Simulation summary

| compound | symmetry | case | method | remark | result |
|---|---|---|---|---|---|
| VRb₂Cl₅ | #42 | - | r2SCAN + SOC | - | orbital moments (spins along c, V) -0.034 μB; orbital moments (spins along a, V) -0.035 μB |
| LiSbTe₃O₁₂ | #3 | - | DFT-r2SCAN | - | electron density of states mass 0.46 m_e; effective density of conduction states at 300 K 7.7e+18 per cm³; distance to the next conduction band 1.75 eV; hole mass 3.3 m_e; hole density of states mass 4.6 m_e; effective density of valence states at 300 K 2.5e+20 per cm³ |
| Ti2CuZn5 | I4/mmm | - | DFT-r2SCAN | - | mean Bader charge (Ti) 1.01 e; mean Bader charge (Cu) -0.23 e; mean Bader charge (Zn) -0.36 e |
| ZrAs₂O₇ | #14 | - | r2SCAN + SOC | - | valence spin splitting 0.00 meV; valence spin splitting coefficient α 0.00 eV Å; conduction spin splitting 0.00 meV; conduction spin splitting coefficient α 0.00 eV Å |
| WTa₃O₆ | #146 | substitutional zirconium on the tantalum site (site 3 of 3), substitution level 1/12 | DFT-r2SCAN | doubtful: the cells may differ in a second way, such as a distortion that only some of them made, so their differences needn't come from the stated change | lattice constant a 4.899 Å; lattice constant c 16.51 Å; change in volume per atom 1.665 % |
| K₂FCl | #166 | - | r2SCAN+rVV10 | - | calculated smallest direct gap 5.442 eV |
| chalcopyrite ZnSnN2 | I-42d | (110) surface, ending in ZnSnN2 over ZnSnN2, from the bulk band edges | DFT-r2SCAN | - | surface ionization energy 5.65 eV |
| Sc₂Se₂S | #12 | 300 K | DFT-r2SCAN | - | median free path (heat carriers) 33 nm; median speed (heat carriers) 2.6 km/s; median lifetime (heat carriers) 12 ps |